When the (110) surface of AuO (P21/c) (14.0 Å film) is calculated with HSE06, the computed smallest direct gap is 0.933 eV.
When tetragonal Ag₄Cl₃Br (I4̄2m, tetragonal) (uniaxially strained by +0.75% along [001]) is calculated with LDA, the computed smallest direct gap is 0.892 eV.